Computed values

## K2PdBr4 (111) [P4/mmm], top layer Br, then K2PdBr2, from the bulk band edges
HSE06 results
VBM depth below vacuum: 6.91 eV

## RbTlHg2Br6 [C2/c]
r²SCAN+rVV10 results
minimum Hg–Br interatomic distance: 2.53 angstrom
minimum Rb–Br interatomic distance: 3.28 angstrom
minimum Tl–Br interatomic distance: 3.28 angstrom

## KTbP4O12 [P21]
r²SCAN results
single-crystal elastic constant C11: 106 GPa
single-crystal elastic constant C12: 20.4 GPa
single-crystal elastic constant C13: 38.2 GPa
single-crystal elastic constant C22: 102 GPa
single-crystal elastic constant C23: 34.5 GPa
single-crystal elastic constant C33: 116 GPa

## ScAu2Sb [P4/mmm]
r²SCAN results
volume per atom: 19.9 Å^3/atom

## Ba2TmRuO6 [Fm-3m]
r²SCAN results
remark: without LO-TO splitting
top zone-centre optical mode: 775 1/cm

## D019 WCo3, Mg substituting for W, on 1 of 6 sublattice sites
r²SCAN results
DOS within ~0.4 eV of EF: 0.782 states/eV per atom
near-EF spin polarization: -36.09 %
net spin magnetization integrated over the cell: 9.523 μB
highest spin moment of any atom: 0.773 μB

## OsReO6, atomically thin sheet
LDA results
net magnetization: 0.12 μ_B/atom

## Ir2Cu [I4/mmm]
r²SCAN results
DOS within ~0.2 eV of EF: 0.903 states/eV per atom
mean magnitude of the group velocity on the Fermi surface: 3.889 10⁵ m/s
unscreened plasma energy averaged over polarisation directions: 5.890 eV
Drude plasma frequency for light polarized in the basal plane: 5.848 eV
c-axis unscreened plasma energy: 5.974 eV
orientationally averaged ρλ figure of merit: 7.371 10⁻¹⁶ Ω m²

## HfCuAu [I4mm]
r²SCAN results
Hf 5d partial density of states at the Fermi level per eV per Hf atom: 0.66
Cu 3d partial density of states at the Fermi level per eV per Cu atom: 0.066
Au 5d partial density of states at the Fermi level per eV per Au atom: 0.057

## Ni5AlSi [P4/mmm], (102) surface
r²SCAN results
surface energy per unit area: 2.25 J/m²

## C7H12O6 [P2_1]
r²SCAN+rVV10 results
hole effective mass along the b axis: 3.8 mₑ
m*h (∥ [101]): 5.9 mₑ

## melilite-type Ba2MnSi2O7
r²SCAN+U and HSE06 results
electronic part of the relative permittivity (εel): 2.84
ionic permittivity: 5.55
refr. index: 1.68
birefringence Δn: 0.006
normal-incidence reflectivity from ε∞: 0.065
optical polarizability: 17.0 Å³ per formula unit

## baddeleyite-type TaNO, Lu substituting for Ta, x_Lu = 25%
HSE06 results
remark: doubtful: the moment doesn't fit the electron count, so bands are partly filled on this k-mesh
theoretical largest eigenvalue gap in the neighborhood of the Fermi level: 0.683 eV
theoretical highest occupied to lowest unoccupied eigenvalue gap: 0.000 eV
net spin magnetization integrated over the cell: 0.667 μB
highest spin moment of any atom: 0.245 μB
experiment: undoped TaNO (P21/c): band gap 2.5 eV (approximate value)

## Co2Pt2Cu3 [C2/m]
EAM (force field) results
bulk modulus B: 169 GPa

## Gd2S3-type Y2O3, Cl substituting for O, growth environment most conducive to this defect, lattice site 4c (0.03, 0.25, 0.39)
r²SCAN with HSE06 band edges results
formation energy with the Fermi level at midgap: 0.45 eV

## NaSr2InI2Br4 [P1], at 0.5 GPa
PBEsol results
total (electronic + ionic) dielectric constant: 8.8

## MgNi6As4 [P-6m2]
r²SCAN results
single-crystal elastic constant C11: 216 GPa
single-crystal elastic constant C12: 134 GPa
single-crystal elastic constant C13: 114 GPa
single-crystal elastic constant C33: 212 GPa
single-crystal elastic constant C44: 29.2 GPa

## Fe3Ga [I4/mmm]
r²SCAN with spin–orbit coupling results
magnetocrystalline anisotropy constant: 1.75 MJ/m³
magnetocrystalline anisotropy (MCA): 0.18 meV per magnetic atom
anisotropy field Ba: 2.4 T
dimensionless magnetic hardness (κ): 0.82
theoretical limit of the magnetic energy product (BH)_max: 652 kJ/m³
total spin magnetisation (μ₀M_spin): 1.81 T

## HfWRuC [P-6m2]
TASK results
DOS within ~0.4 eV of EF: 0.465 states/eV per atom

## SmScSi [I4/mmm]
r²SCAN results
R at λ = 450 nm: 46 %
R at λ = 550 nm: 48 %
R at λ = 633 nm: 52 %
R at λ = 650 nm: 52 %

## In3PAsBi [Imm2]
PBEsol results
lowest zone-center optical phonon frequency (negative if imaginary): 27.04 1/cm
directionally averaged lattice thermal conductivity κL at 300 K: 3.767 W/(m K)
average lattice thermal conductivity of the isotopically pure crystal at 300 K: 3.769 W/(m K)

## half-Heusler HoNiBi, free carriers (electrons)
r²SCAN with spin–orbit coupling results
remark: The undoped crystal's own electrons and holes change the coefficient by 10 μV/K or more up to 10¹⁸ per cm³ at 300 K, up to 10²⁰ at 600 K and up to 10²⁰ at 900 K, and the second set's often at heavier doping and lower temperature too. Those values hang on the gap, and on giving electrons and holes the same relaxation time. In the DFT code and without spin-orbit coupling, HSE06 gives these bands a gap of 0.30 eV
Seebeck coefficient α for a doping density of 1e+18/cm³ at 600 K: -13 μV K⁻¹
Seebeck coefficient α for a doping density of 1e+19/cm³ at 600 K: -148 μV K⁻¹
Seebeck coefficient α for a doping density of 1e+20/cm³ at 600 K: -278 μV K⁻¹
Seebeck coefficient α for a doping density of 1e+21/cm³ at 600 K: -107 μV K⁻¹

## La2Rh4Sn3 [Cmce]
r²SCAN results
small-sphere absorption in water over the 400–700 nm range: 16 μm²/μm³
small-sphere absorption in water over the 700–1350 nm range: 5.8 μm²/μm³

## In0.77Zn0.13Ge0.1O1.48 glass
r²SCAN+rVV10 results
remark: a learned potential made the glass
Born effective charge averaged over Ge atoms: 3.52 e
Born effective charge averaged over In atoms: 3.24 e
Born effective charge averaged over O atoms: -2.11 e
Born effective charge averaged over Zn atoms: 2.16 e